First-principles data

[the study of doping limits (r2SCAN, against HSE06's band edges)] monoclinic Sn3GeO5 (P21): p-type doping limit relative to the valence band maximum = 0.38 eV